Simulation summary

AgRhTe4 (#10) by r²SCAN+rVV10 => worst-axis ρ0λ 91.2 ×10⁻¹⁶ Ω m²
Fe6GaSi (#123) by r²SCAN => worst-axis ρ0λ 15.9 ×10⁻¹⁶ Ω m², degree of transport spin polarisation 73 %
MgHf2In3 (Cmmm) by r²SCAN => worst-axis ρ0λ 22.5 ×10⁻¹⁶ Ω m²
Au4InSb (#8) by r²SCAN => worst-axis ρ0λ 48.5 ×10⁻¹⁶ Ω m²
Y3NiAg (#12) by r²SCAN => worst-axis ρ0λ 34.6 ×10⁻¹⁶ Ω m², degree of transport spin polarisation -11 %
Mg2Pd5Ag (#139) by r²SCAN => worst-axis ρ0λ 11.1 ×10⁻¹⁶ Ω m²
Ti4Ta2Nb2W (#2) by r²SCAN => worst-axis ρ0λ 10.4 ×10⁻¹⁶ Ω m²
MgPd7Sb2As2 (I4/mmm) by r²SCAN => worst-axis ρ0λ 25.5 ×10⁻¹⁶ Ω m²
CaY3Zn2 (#123) by r²SCAN => worst-axis ρ0λ 38.0 ×10⁻¹⁶ Ω m², degree of transport spin polarisation -10 %
Y3Cu4Au2 (#12) by r²SCAN => worst-axis ρ0λ 18.5 ×10⁻¹⁶ Ω m²
LaScHfIr2 (#119) by r²SCAN => worst-axis ρ0λ 29.5 ×10⁻¹⁶ Ω m²
Y2ZrAu6 (#12) by r²SCAN => worst-axis ρ0λ 32.5 ×10⁻¹⁶ Ω m²